- trigonal Sr₃ZnAs₂O₉ [P3̄m1, #164]: r2SCAN ΔE_f -2.21 eV/atom
- tetragonal Cs₄IO₅ [I4, #79]: HSE06 magnitude of the largest O magnetic moment within atomic spheres 0.17 Bohr magnetons
- orthorhombic YScInN₃ [Imm2, #44]: PBEsol (remark: without LO-TO splitting) highest phonon wavenumber at q = 0 (without LO–TO splitting) 533 cm⁻¹
- rhombohedral RbNaCdSnCl₆ [R3, #146]: r2SCAN hole conductivity effective mass (directional harmonic mean) 1.190 mₑ